DFT results

compound	symmetry	functional	remark	formation enthalpy [eV/atom]	expt.
Ba8As4SeS	F-43m	PET-OMat-S+D3(BJ) (machine-learned potential)	-	-1.26	-
Dion–Jacobson Nb3Sr2RbO10	-	DFT-HSE06	-	-2.89	-
Zn2CdMgS4	P3m1	WC	doubtful: it includes the strain energy of another functional's geometry	-0.91	-
RaPtCl6	R-3m	DFT-PBEsol	-	-1.29	-
Y6GeSe5	C2/m	DFT-r2SCAN	-	-1.93	-
Sn2TeS2	C2/m	optPBE-vdW	-	-0.39	-
NiRu2	P-62m	r²SCAN+rVV10	-	0.14	-
In7Ag5Ca	Imm2	DFT-r2SCAN	-	-0.17	-
Cs2U2O7 (cesium diuranate)	C2/m	r²SCAN+U	-	-2.98	formation enthalpy = -3220.1 kJ/mol (single crystal, 298.15 K, recalculated with revised auxiliary data, solution calorimetry)
SnMgCaS4	Pnma	r²SCAN+rVV10	-	-1.41	-
SrScSi4N7	P63mc	DFT-r2SCAN	-	-1.51	-
Ni4ErB	P6/mmm	DFT-r2SCAN	-	-0.50	-